amorphous Al40O60, gold interstitial (Au_i) by HSE06 (remark: this method missed its lab check; a learned potential made the glass; often inside a band) → 1σ site-to-site variation in the vertical trap level above EV, charge state change +2 to +3 0.36 eV, 1σ site-to-site variation in the vertical trap level above EV, charge state change +1 to +2 0.32 eV
amorphous Si3N4, Bi on Si's site by HSE06 (remark: this method missed its lab check in oxides; a learned potential made the glass) → 1σ site-to-site variation in the vertical trap level above EV, charge state change +1 to 0 0.69 eV, 1σ site-to-site variation in the vertical trap level above EV, charge state change 0 to -1 0.47 eV, 1σ site-to-site variation in the vertical trap level above EV, charge state change -1 to 0 0.33 eV